Computed values

Task: estimate the PBEsol result for Si: the Si(001) surface with 4 Cl and 2 Si added, structure 624bbf.
Answer: E − E_start -0.78 eV